First-principles data

Formula	Space group	Theory	Result
Ba<sub>2</sub>HfTiO<sub>6</sub>	Fm-3m, no. 225	DFT (PBEsol)	magnetic moment 0.00 μB/formula unit
ScNbSe4	C2/m	r²SCAN+rVV10	total magnetic moment 0.00 μB per formula unit